First-principles data

compound	symmetry	theory	remark	result
Cs5 Cu1 Sb2	No. 166	hybrid DFT (HSE06)	-	volume of the conventional unit cell (hexagonal axes) 1091 Å³; number of formula units Z 3; volume per atom 45.47 Å³
tetragonal BaFe$_{2}$As$_{2}$	-	DFT (PBE)	doubtful	unit cell volume (10 atoms) 197.7 Å³
Cs2 F6 Mn1 V1	No. 225	SevenNet-0 (machine-learned potential)	-	volume of the unit cell 669.6 Å³; number of formula units Z 4; volume per atom 16.74 Å³
Si2 Sn1	No. 191	PET-MAD-S 1.6 (machine-learned potential)	doubtful: it relaxed to a cell whose proportions differ from the given one's by over 8%	unit cell volume (Z = 1) 61.21 Å³
L12 FePd$_{3}$	-	MEAM (force field)	-	unit cell volume 56.92 Å³; number of atoms in the cell 4
ordered NbW$_{0.2}$Mo$_{0.8}$	No. 123	r²SCAN+SOC	-	unit-cell volume (10 atoms) 167.2 Å³
CoPd	P3m1	DFT (PBEsol)	-	volume of the conventional unit cell 50.76 Å³; number of formula units Z 2; volume per atom 12.69 Å³
gamma-InSe	No. 160	CHGNet 0.3.0+D3(BJ) (machine-learned potential)	-	cell volume V (hexagonal axes, 12 atoms) 349.2 Å³; volume per atom 29.10 Å³